DFT results

compound, symmetry, case, theory, result
AgGaTeSe, "Cc, #9", -, r2SCAN+rVV10, bulk modulus 54 GPa
LaMg6Ag6, "Immm, #71", -, r²SCAN, formation energy -0.18 eV/atom
cubic MgAg (110)/monoclinic CaTiSiO5 (100) junction, -, -, r2SCAN+rVV10, shortest distance across 1.96 Å; interface dipole 0.27 eV
K2MnBr4Cl2, "C2/m, #12", -, HSE, computed least direct gap 1.43 eV
La3CrTi3O12, P1, -, r2SCAN+U, energy above hull 38 meV/atom; density 5.71 g/cm³
HfTa2Mn3, P4/mmm, -, r²SCAN, shear modulus 103 GPa; Young's modulus 268 GPa; Poisson ratio 0.30; density 13.4 g/cm³; hydrostatic bulk modulus 218 GPa; universal anisotropy index 0.57
CdBeS2, "I-42d, #122", "sulfur vacancy defect (Vac_S), optimal growth conditions for forming the defect", r2SCAN with HSE06 band edges, formation energy with Fermi level in mid gap 1.51 eV
1L PtTe2/RuAl (110), -, -, r2SCAN+rVV10, unrelaxed work of separation 1.87 J/m²; spacing 2.46 Å; work function of the contact 4.86 eV; change of vacuum level on adding the sheet -0.162 eV
C8H4N2, "P2_1/c, #14", -, optB88-vdW, computed band gap 3.39 eV
Cr4FeIr4, "Imm2, #44", -, r²SCAN, lattice constant a 3.659 Å; lattice constant b 7.831 Å; lattice constant c 7.924 Å; mean distance from Cr to its 12 nearest neighbours 2.610 Å
ZrAs2Se5, "P-6m2, #187", -, r2SCAN+rVV10, magnetic moment 0.00 μB/atom
ScGa2AlO6, "C2/c, #15", 300 K, r²SCAN, frequency below which heat is carried (50%) 76 cm-1; frequency below which heat is carried (90%) 211 cm-1
CuO2Br, R-3m, -, GGA-PBEsol, lattice constant a 3.148 Å; lattice constant c 17.52 Å; density 5.810 g/cm³; mean distance to the nearest neighbour 1.995 Å; shortest distance between two atoms 1.977 Å
Sr2Bi2O2Te3, "C2/m, #12", 600 K, r2SCAN+rVV10, lattice thermal conductivity within one 100 nm grain (a) 0.42 W/(m K); lattice thermal conductivity within one 100 nm grain (b) 1.1 W/(m K); lattice thermal conductivity within one 100 nm grain (c) 0.49 W/(m K)
Sc5CoAl4, "P4/mmm, #123", -, r²SCAN, interband ε2 (3 eV) 16; interband ε2 (5 eV) 6.1
Ca2LaAu2, P21/m, -, r²SCAN, field gradient Vzz (La) 15.3 ×10²¹ V/m²; field gradient's asymmetry (La) 0.24; quadrupole coupling size (La) 76.3 MHz; highest NQR line (La) 16.2 MHz